Crystal; Symmetry; System; Method; Average phonon thermal conductivity at 300 K from Boltzmann transport with the PBEsol functional [W/(m K)]; Smallest eigenvalue of κ_lat (PBEsol, phonon BTE, T = 300 K) [W/(m K)]; Lattice thermal conductivity anisotropy κ_max/κ_min at 300 K (PBEsol, BTE); Mean relative phonon linewidth at 300 K (BTE, PBEsol) [%]; Fraction of lattice thermal conductivity due to wave-like tunneling at 300 K from the Boltzmann transport equation with PBEsol [%]
LaPdBi; F-43m; temperature: 300; Boltzmann equation in PBEsol; 3.52; 3.52; 1.00; 1.10; 1.29